First-principles data

crystal  space group  case  method  remark  result
MgZn7Se8  F-43m  Ta on Mg's site  r²SCAN with HSE06 band edges  further charges may be stable  emission FWHM at room temperature for electron capture in charge state +2 0.28 eV
AlTaO$_{4}$  I4$_{1}$md, no. 109  iron-on-tantalum substitution ($\mathrm{Fe_{Ta}}$)  r²SCAN with HSE06 band edges  -  emission FWHM at room temperature for electron capture in charge state -1 0.78 eV
CdGa$_{4}$As$_{4}$S  R3m, no. 160  iron-on-gallium substitution ($\mathrm{Fe_{Ga}}$), site 3a: 0 0 0.6  r²SCAN with HSE06 band edges  -  emission FWHM at room temperature for electron capture in charge state 0 0.22 eV
beta-Si$_{3}$N$_{4}$  -  platinum-on-silicon substitution ($\mathrm{Pt_{Si}}$)  DD-RSH-CAM  -  PL band width W(300 K) for hole capture by the -2 state 0.64 eV
Mg2SiO4  Fd-3m  interstitial Mg  r²SCAN with HSE06 band edges  further charges may be stable  PL band width W(300 K) for hole capture by the +1 state 1.07 eV
HfO$_{2}$  Pca2$_{1}$, no. 29  lead-on-hafnium substitution ($\mathrm{Pb_{Hf}}$)  r²SCAN with HSE06 band edges  -  PL band width W(300 K) for hole capture by the -1 state 0.64 eV
Sr2VN3  C2/c  Ni on V's site  r²SCAN with HSE06 band edges  further charges may be stable  PL band width W(300 K) for hole capture by the -2 state 0.41 eV
CaGeO$_{3}$  P-1, no. 2  lithium-on-calcium substitution ($\mathrm{Li_{Ca}}$), Wyck. 2i, x/a = 0.28, y/b = 0.89, z/c = 0.87  r²SCAN with HSE06 band edges  -  emission FWHM at room temperature for electron capture in charge state 0 0.80 eV
Ba$_{2}$HfO$_{4}$  I4/mmm, no. 139  aluminum-on-hafnium substitution ($\mathrm{Al_{Hf}}$)  r²SCAN with HSE06 band edges  further charges may be stable  emission FWHM at room temperature for electron capture in charge state 0 0.59 eV
wurtz-stannite Li$_{2}$CdSiS$_{4}$  -  cadmium vacancy ($\mathrm{V_{Cd}}$)  r²SCAN with HSE06 band edges  further charges may be stable  emission FWHM at room temperature for electron capture in charge state -1 0.44 eV
cubic Sr2CoTaO6  Fm-3m, No. 225  Ta-on-Sr antisite (Ta_Sr)  r²SCAN with HSE06 band edges  further charges may be stable  PL band width W(300 K) for hole capture by the +1 state 0.46 eV
KBi2CuS4  Cmc21  N on S's site, site 4a at 0 0.27 0.64  r²SCAN with HSE06 band edges  further charges may be stable  emission FWHM at room temperature for electron capture in charge state 0 0.37 eV